DFT results

formula & symmetry & method & formation enthalpy [eV atom⁻¹] \\
\hline
CsTaSe3 & P63mc & PBE & -1.00 \\